r2SCAN+rVV10 gives C14H10O8 [C2/c] a mean Bader basin volume (C) of 8.3 Å³, a mean Bader basin volume (H) of 4.4 Å³ and a mean Bader basin volume (O) of 16.7 Å³. DFT-r2SCAN gives the lanthanum copper germanide La2Cu5Ge3 [Ibam] a mean Bader basin volume (La) of 21.3 Å³, a mean Bader basin volume (Cu) of 15.2 Å³ and a mean Bader basin volume (Ge) of 19.9 Å³. DFT-r2SCAN predicts that MgTi2Co2Ir2Al [P-4m2] has a mean Bader basin volume (Mg) of 4.8 Å³, a mean Bader basin volume (Ti) of 9.1 Å³, a mean Bader basin volume (Co) of 15.0 Å³, a mean Bader basin volume (Ir) of 25.7 Å³ and a mean Bader basin volume (Al) of 5.4 Å³. r2SCAN+rVV10 gives LiN3O4·2H2O [C2/c] a mean Bader basin volume (Li) of 3.0 Å³, a mean Bader basin volume (N) of 7.5 Å³, a mean Bader basin volume (H) of 2.0 Å³ and a mean Bader basin volume (O) of 15.9 Å³. DFT-r2SCAN gives pentacopper silicide [Cm] a mean Bader basin volume (Cu) of 11.3 Å³ and a mean Bader basin volume (Si) of 12.8 Å³. DFT-r2SCAN gives NiPt2Sn4 [C2/m] a mean Bader basin volume (Ni) of 13.9 Å³, a mean Bader basin volume (Pt) of 23.5 Å³ and a mean Bader basin volume (Sn) of 20.8 Å³. DFT-r2SCAN predicts that Na2Mn2SnS6 [C2/m] has a mean Bader basin volume (Na) of 9.6 Å³, a mean Bader basin volume (Mn) of 10.5 Å³, a mean Bader basin volume (Sn) of 14.2 Å³ and a mean Bader basin volume (S) of 29.4 Å³. r2SCAN+rVV10 gives Co3RhTe8 [C2/m] a mean Bader basin volume (Co) of 12.2 Å³, a mean Bader basin volume (Rh) of 17.6 Å³ and a mean Bader basin volume (Te) of 27.6 Å³. DFT-r2SCAN predicts that the ruthenium copper phosphide Ru6CuP4 [P-6m2] has a mean Bader basin volume (Ru) of 13.9 Å³, a mean Bader basin volume (Cu) of 12.2 Å³ and a mean Bader basin volume (P) of 12.7 Å³. r2SCAN+rVV10 predicts that the potassium nickel arsenide K2NiAs2 [Cmcm] has a mean Bader basin volume (K) of 22.0 Å³, a mean Bader basin volume (Ni) of 15.8 Å³ and a mean Bader basin volume (As) of 34.2 Å³. r2SCAN+rVV10 gives C3H10Br3HgN [P21/c] a mean Bader basin volume (N) of 8.6 Å³, a mean Bader basin volume (H) of 6.1 Å³, a mean Bader basin volume (Hg) of 24.3 Å³, a mean Bader basin volume (C) of 9.6 Å³ and a mean Bader basin volume (Br) of 38.0 Å³. DFT-r2SCAN predicts that ScMgZrAg [P4mm] has a mean Bader basin volume (Sc) of 13.4 Å³, a mean Bader basin volume (Mg) of 10.1 Å³, a mean Bader basin volume (Zr) of 31.9 Å³ and a mean Bader basin volume (Ag) of 29.4 Å³.